Simulation summary

formula & functional & work of separation [J/m²] & shortest distance across the interface [angstrom] & ΔΦ (film relative to the substrate) [eV] \\
\hline
tantalum nitride (100) (Fm-3m) with a tungsten ditelluride (001) (Pmn21) overlayer & r2SCAN+rVV10 & 1.14 & 2.82 & 1.51 \\